DFT results

Calculations on Ir3NiSc2Si4 (P-4m2, no. 115) with DFT-r2SCAN yield a shear modulus G of 57.6 GPa, an E-modulus of 157 GPa, a Poisson's coefficient ν of 0.36, a density of 9.09 g/cc, a bulk modulus of 184 GPa and a universal anisotropic index of 0.34.